We ran r2SCAN with spin–orbit coupling on electrons in tetragonal Sr5Sb3F (space group No. 140) (remark: The undoped crystal's own electrons and holes change the coefficient by 10 μV/K or more up to 10¹⁸ per cm³ at 900 K, and the second set's often at heavier doping and lower temperature too. Those values hang on the gap, and on giving electrons and holes the same relaxation time. r2SCAN usually makes a gap too narrow. HSE06 gives these bands a gap of 0.99 eV) and found that its Seebeck coefficient S at T = 600 K and doping concentration 1e+18 cm⁻³ is -598 μV/K, its Seebeck coefficient S at T = 600 K and doping concentration 1e+19 cm⁻³ is -401 μV/K, its Seebeck coefficient S at T = 600 K and doping concentration 1e+20 cm⁻³ is -214 μV/K and its Seebeck coefficient S at T = 600 K and doping concentration 1e+21 cm⁻³ is -70 μV/K.
We ran r2SCAN meta-GGA on Pd6AuSn (space group P4/mmm) and found that its B_0 is 171 GPa.
We ran r2SCAN meta-GGA on CaPt6B4 (space group P-3m1) and found that its absorption cross section per unit volume of a small sphere in water from 400 to 700 nm is 19 μm²/μm³ and its absorption cross section per unit volume of a small sphere in water from 700 to 1350 nm is 8.6 μm²/μm³.
When trigonal silver bismuth diselenide (space group No. 164) is calculated with r2SCAN+rVV10, the shear modulus is 18.5 GPa, the tensile modulus is 50.7 GPa, the negative ratio of transverse to axial strain is 0.37, the volumetric mass density is 7.96 g/cm^3, the bulk modulus (K) is 65.2 GPa and the universal elastic anisotropy (A_U) is 0.76. In the lab, AgBiSe2 (room-temperature phase, hexagonal, P-3m1) shows a density of 7.94 g/cm³ (298 K, X-ray).
We ran r2SCAN meta-GGA on Pd6AuIn8 (space group R-3) (remark: metallic, and in good metals electrons carry most of the heat) and found that its K/μ is 3.03, its v_l is 3.98 km s⁻¹, its shear sound velocity is 1.91 km s⁻¹, its average sound speed v_avg is 2.15 km s⁻¹, its Θ_D is 236 K and its κ_min is 0.59 W/m·K.
When orthorhombic PbSnS2 (space group No. 38) is calculated with r2SCAN+rVV10, the cell volume per atom is 24.7 Å³/atom.
When orthorhombic Ga3Al3P4Bi2 (space group No. 25) is calculated with GGA-PBEsol, the calculated band-gap energy is 0.15 eV.
When Li4TiIrO6 (space group C2) is calculated with r2SCAN meta-GGA, the ΔE_hull is 27 meV per atom, the cohesive energy per atom is 5.12 eV/atom, the volumetric mass density is 5.69 g/cm^3, the formation energy with SOC is -2.197 eV/atom and the cohesive energy with SOC is 5.06 eV/atom.
We ran r2SCAN meta-GGA on monoclinic SrMgUO5 (space group No. 15) and found that its calculated E_g (direct) is 2.36 eV and its calculated band gap including spin-orbit coupling is 2.06 eV.
When tetragonal Sr2PtZn4Ga3 (space group No. 115) is calculated with r2SCAN meta-GGA, the Drude plasma energy ħΩ_p is 4.96 eV, the √⟨v_F²⟩ is 7.44 ×10⁵ m/s, the resistivity–mean free path product (ρλ) is 15.4 ×10⁻¹⁶ Ω m², the lowest Drude plasma frequency is 3.38 eV, the Drude plasma energy (maximum over directions) is 5.58 eV and the resistivity × MFP along the best axis is 12.2 ×10⁻¹⁶ Ω m².
When hexagonal YFe3Ge2 (space group No. 194) is calculated with r2SCAN meta-GGA, the Drude plasma energy ħΩ_p is 3.81 eV, the √⟨v_F²⟩ is 4.04 ×10⁵ m/s, the resistivity–mean free path product (ρλ) is 14.8 ×10⁻¹⁶ Ω m², the lowest Drude plasma frequency is 2.13 eV, the Drude plasma energy (maximum over directions) is 4.42 eV and the resistivity × MFP along the best axis is 11.2 ×10⁻¹⁶ Ω m².
We ran r2SCAN meta-GGA on monoclinic Ga2Si2O7 (space group No. 14) (temp. 300 K) and found that its upper cut-off frequency enclosing 50% of the integrated spectral thermal conductivity κ(ω) is 66 cm-1 and its upper cut-off frequency enclosing 90% of the integrated spectral thermal conductivity κ(ω) is 165 cm-1.